Simulation summary

r2SCAN meta-GGA run on La3Ti2O7 (space group I4/mmm, tetragonal) finished: energy above the ground-state hull = 73 meV/atom, cohesive energy (E_coh) = 6.82 eV per atom, DOS(E_F) = 0.32 per eV per atom, bare electronic specific heat coefficient γ = 9.1 mJ/(mol K²), ρ_calc = 6.56 g/cm³
r2SCAN meta-GGA run on TaW (space group Cmmm, orthorhombic) finished: lowest optical phonon frequency at Γ (imaginary shown as negative) = 143.1 cm-1, isotropically averaged linear thermal expansion coefficient (TEC) at 300 K = 5.292 ppm/K, Gruneisen gamma at 300 K = 1.695, heat capacity at 300 K under constant pressure = 49.14 J/(mol K), 298.15 K entropy = 70.40 J/(mol K)